Computed values

[r²SCAN] Ag2Au3Zn3 [Immm, No. 71]: total magnetization per formula unit = 0.00 μ_B